crystal	symmetry	method	result
rubidium hexachloroplumbate(IV)	Fm-3m, No. 225	DFT (r2SCAN)	orientationally averaged electronic relative permittivity εr,∞ 3.028; isotropically averaged refractive index n(λ → ∞) 1.740; double refraction (ne − no) 0.000
Sn3Sr2O8	C2/m, No. 12	DFT-PBEsol	orientationally averaged electronic relative permittivity εr,∞ 3.726; isotropically averaged refractive index n(λ → ∞) 1.930
SrBaTe2	P4/mmm, No. 123	DFT (r2SCAN)	orientationally averaged electronic relative permittivity εr,∞ 5.325; isotropically averaged refractive index n(λ → ∞) 2.308; double refraction (ne − no) -0.001